Computed values

## Cs2SiP2 (space group Ibam, No. 72)
r2SCAN results
unit cell volume: 668.6 Å³
number of formula units Z: 4

## K2CoF6 (space group Fm-3m, No. 225)
r²SCAN+U results
volume of the unit cell: 541.8 Å³
number of formula units Z: 4